Simulation summary

crystal; space group; method; result
anatase TiO₂; -; LAK; cell volume (12 atoms) 139.6 Å³
FeAuFBr₃; P1; HSE06+D3; "cell volume 188.3 Å³; number of formula units Z 1"
Ga₃InAs₂Sb₂; R3m; DFT-LDA; "cell volume (hexagonal axes) 632.5 Å³; number of formula units Z 3"
HfRh₈ intermetallic; I4/mmm; r²SCAN; "cell volume (Z = 2) 258.5 Å³; volume per atom 14.36 Å³"
BaCuO₂ (barium copper oxide); Cmmm; r²SCAN; cell volume (16 atoms) 244.2 Å³
Mg₃Pb₃S₂Se₄; P4mm; PET-MAD-S 1.6 (machine-learned potential); "cell volume (Z = 1) 296.7 Å³; volume per atom 24.73 Å³"
Rb₂K₂NiH₄ (rubidium potassium nickel hydride); I4/mmm; r2SCAN+rVV10; cell volume (Z = 2) 395.6 Å³
Na₂BaMg₂Ge₂ (sodium barium magnesium germanide); R3̄m; GGA-PBE; "cell volume (hexagonal axes) 559.9 Å³; number of formula units Z 3; volume per atom 26.66 Å³"
Pd₂Hg₂Al intermetallic; Cmmm; r²SCAN; "cell volume 175.2 Å³; number of atoms in the cell 10"
NaBiO₂ (sodium bismuth oxide); C2/c; GGA-PBEsol; "cell volume 243.4 Å³; number of atoms in the cell 16"
Al5Sb3Se3; Pmm2; PBE0; cell volume (11 atoms) 312.4 Å³
CuPS₃; P4₂/mnm; MACE-MPA-0 (machine-learned potential); "cell volume 435.9 Å³; number of formula units Z 4; volume per atom 21.79 Å³"
Ta₂Ag₃NaSb₂O₁₂; R3; SevenNet-0 (machine-learned potential); cell volume (hexagonal axes, Z = 3) 740.4 Å³
HfGe (hafnium germanide); Pnma; r²SCAN; "cell volume (Z = 4) 145.2 Å³; volume per atom 18.15 Å³"
Mn₂BiTe (manganese bismuth telluride); P4/nmm; r²SCAN; "cell volume 232.6 Å³; number of formula units Z 2"
Rh2NiSn; Fm-3m; GGA-PBEsol; "cell volume 227.8 Å³; number of atoms in the cell 16"